DFT results

[DFT-r2SCAN] Co2 Si1 Zn3 [Fd-3m]: net spin moment = 0.0 Bohr magnetons per atom